Simulation summary

Tc₂CsF₁₁ in Ibam, #72; r²SCAN; T_MF: 83 K; Curie–Weiss temperature: -70 K; bandwidth of spin-wave excitations: 12 meV; fastest spin-wave speed: 4.3 km s⁻¹